## Tl2CrUS4 (space group P2/m)
r2SCAN results
ΔE_hull: 64 meV atom⁻¹
cohesive energy (E_coh): 4.19 eV atom⁻¹
N(EF): 0.32 per eV per atom
bare Sommerfeld coefficient: 6.00 mJ/(mol K²)
mass density: 7.09 g/cc
SOC-corrected formation energy: -1.041 eV atom⁻¹